First-principles data

Compound; Symmetry; Theory; Result
orthorhombic LiVO₅P; Cmme; r2SCAN+U; volume of the unit cell (Z = 4) 349.4 Å³
tetragonal CoCr; P4/mmm; MACE-MPA-0 (machine-learned potential); volume of the conventional unit cell (Z = 1) 21.78 Å³